Computed values

[r2SCAN meta-GGA] ScTi5C6 (C2/m): energy above hull = 53 meV/atom, cohesive energy = 6.96 eV/atom, states at Fermi level = 0.22 per eV per atom, unenhanced Sommerfeld coefficient = 6.2 mJ/(mol K²), density = 4.70 g/cm³
[r2SCAN meta-GGA] La4Ru (I41/amd): energy above hull = 0.0 meV/atom, cohesive energy = 4.65 eV/atom, states at Fermi level = 1.03 per eV per atom, unenhanced Sommerfeld coefficient = 12.15 mJ/(mol K²), density = 6.30 g/cm³
[PBEsol+DMFT] Rh8Co (I4/mmm), at 8 gigapascals: electronic heat capacity coefficient γ = 38.610 mJ/(mol K²)
[r2SCAN meta-GGA] Y2CoRh (P4/mmm): energy above hull = 48 meV/atom, cohesive energy = 5.09 eV/atom, states at Fermi level = 0.36 per eV per atom, unenhanced Sommerfeld coefficient = 3.44 mJ/(mol K²), density = 7.15 g/cm³
[r2SCAN meta-GGA] Ca3Hg (Pnma): energy above hull = 0.0 meV/atom, cohesive energy = 2.03 eV/atom, states at Fermi level = 0.48 per eV per atom, unenhanced Sommerfeld coefficient = 4.52 mJ/(mol K²), density = 3.79 g/cm³, formation energy with spin-orbit coupling = -0.384 eV/atom; vs experiment: formation enthalpy -118 kJ/mol (298 K, Knudsen effusion mass spectrometry)
[r2SCAN, harmonic, at constant volume] MgTiSb2O8 (Cmmm): harmonic heat capacity at 298 K by r2SCAN = 215 J/(mol K)
[r2SCAN+rVV10] ordered Hg0.5Cd0.5Te (I-42d): isochoric heat capacity (50 K) = 28.6 J/(mol K), isochoric heat capacity (100 K) = 41.8 J/(mol K), isochoric heat capacity (200 K) = 47.6 J/(mol K), isochoric heat capacity (298 K) = 48.8 J/(mol K), isochoric heat capacity (600 K) = 49.6 J/(mol K), isochoric heat capacity (1000 K) = 49.8 J/(mol K)
[r2SCAN meta-GGA] HfAgAuZn (F-43m): energy above hull = 91 meV/atom, cohesive energy = 3.79 eV/atom, states at Fermi level = 0.34 per eV per atom, unenhanced Sommerfeld coefficient = 3.20 mJ/(mol K²), density = 13.16 g/cm³, formation energy with spin-orbit coupling = -0.279 eV/atom
[r2SCAN+rVV10] a-Si0.621N0.379:H (5 at.% H, mass density 2.569 g cm⁻³) (remark: a learned potential made the glass): vibrational entropy at 300 K = 1.61 k_B per atom, zero-point energy = 97.2 meV/atom
[r2SCAN meta-GGA] ScZn2In (Cmcm): energy above hull = 56 meV/atom, cohesive energy = 2.67 eV/atom, states at Fermi level = 0.44 per eV per atom, unenhanced Sommerfeld coefficient = 4.12 mJ/(mol K²), density = 6.64 g/cm³
[r2SCAN meta-GGA] ordered TiNiCuGa0.5Al0.5 (P-4m2): energy above hull = 3 meV/atom, cohesive energy = 4.58 eV/atom, states at Fermi level = 0.43 per eV per atom, unenhanced Sommerfeld coefficient = 4.04 mJ/(mol K²), density = 7.06 g/cm³
[r2SCAN meta-GGA] CrIr (Pnma): energy above hull = 80 meV/atom, cohesive energy = 5.47 eV/atom, states at Fermi level = 0.84 per eV per atom, unenhanced Sommerfeld coefficient = 3.98 mJ/(mol K²), density = 14.96 g/cm³, formation energy with spin-orbit coupling = -0.172 eV/atom
[PBEsol+DMFT] LaCoGe (P4/nmm), -2.25% biaxial strain in the (001) plane, other dimensions held: electronic heat capacity coefficient γ = 10.869 mJ/(mol K²)
[r2SCAN meta-GGA] LaMnNiGe2 (I-4m2): energy above hull = 19 meV/atom, cohesive energy = 4.58 eV/atom, states at Fermi level = 0.36 per eV per atom, unenhanced Sommerfeld coefficient = 4.20 mJ/(mol K²), density = 7.18 g/cm³
[r2SCAN meta-GGA] Ti2FeAs (P21/m): energy above hull = 185 meV/atom, cohesive energy = 4.76 eV/atom, states at Fermi level = 0.61 per eV per atom, unenhanced Sommerfeld coefficient = 5.72 mJ/(mol K²), density = 6.19 g/cm³
[r2SCAN meta-GGA] Ba2GaSn3 (Cm): energy above hull = 18 meV/atom, cohesive energy = 3.45 eV/atom, states at Fermi level = 0.43 per eV per atom, unenhanced Sommerfeld coefficient = 6.12 mJ/(mol K²), density = 5.71 g/cm³, formation energy with spin-orbit coupling = -0.668 eV/atom